{"formula": "MoPdGe₂Si₂", "sg": "No. 166", "xc": "PBEsol", "unit-cell volume (hexagonal axes) [Å³]": 298.7, "number of formula units Z": 3, "volume per atom [Å³]": 16.59}
{"formula": "Fe₃Pd₈ intermetallic", "sg": "No. 12", "xc": "r²SCAN", "unit cell volume [Å³]": 315.9, "number of atoms in the cell": 22}
{"formula": "TiGeSi", "sg": "No. 15", "xc": "PBE", "conventional cell volume (Z = 4) [Å³]": 181.8}
{"formula": "Li₂ZnGeS₄", "sg": "No. 7", "xc": "r²SCAN", "volume of the conventional unit cell [Å³]": 320.8, "number of formula units Z": 2}
{"formula": "BaBC₇", "sg": "No. 38", "xc": "PBE", "conventional cell volume [Å³]": 238.4, "number of atoms in the cell": 18}
{"formula": "SrPtF6", "sg": "R-3", "xc": "r²SCAN", "conventional cell volume (hexagonal axes) [Å³]": 376.8, "number of atoms in the cell": 24}
{"formula": "C₇H₈ClCuN₃O₂", "sg": "No. 2", "xc": "r2SCAN+rVV10", "cell volume V (44 atoms) [Å³]": 420.6}
{"formula": "yttrium tantalum oxide Y₃TaO₇", "sg": "No. 63", "xc": "PBEsol", "unit cell volume (Z = 4) [Å³]": 570.9, "volume per atom [Å³]": 12.98}
{"formula": "simple cubic elemental bismuth", "xc": "PBEsol+D3(BJ)", "unit cell volume [Å³]": 32.06, "number of atoms in the cell": 1, "volume per atom [Å³]": 32.06}
{"formula": "Ni3Ag", "sg": "C2/m", "xc": "HSEsol", "conventional cell volume [Å³]": 99.57, "number of formula units Z": 2, "volume per atom [Å³]": 12.45}
{"formula": "indium aluminum arsenide InAl₂As₃", "sg": "No. 156", "xc": "PBE+D3(BJ)", "cell volume [Å³]": 147.7, "number of atoms in the cell": 6, "volume per atom [Å³]": 24.61}
{"formula": "Pb3P2O8", "sg": "C2", "xc": "PET-OMat-S (machine-learned potential)", "conventional cell volume (Z = 2) [Å³]": 398.7}
{"formula": "Hf₂ZrGeO₈", "sg": "No. 115", "xc": "SevenNet-l3i5 (machine-learned potential)", "unit cell volume (Z = 1) [Å³]": 134.4}
{"formula": "MgZnSeS", "sg": "P1", "xc": "r²SCAN", "unit cell volume [Å³]": 177.9, "number of formula units Z": 2, "volume per atom [Å³]": 22.24}
{"formula": "Cd3Te2Se", "sg": "Cmc21", "xc": "r2SCAN+rVV10", "volume of the unit cell [Å³]": 778.8, "number of formula units Z": 4, "volume per atom [Å³]": 32.45}
{"formula": "ordered In₀.₄Al₀.₆N", "sg": "No. 166", "xc": "MACE-MPA-0 (machine-learned potential)", "volume of the conventional unit cell (hexagonal axes) [Å³]": 308.2, "number of atoms in the cell": 30, "volume per atom [Å³]": 10.27}